First-principles data

Compound; Space group; Functional; 450 nm reflectance [%]; 550 nm reflectance [%]; 633 nm reflectance [%]; 650 nm reflectance [%]
C3Hf2Ti; Pnma; DFT (r2SCAN); 43; 44; 46; 46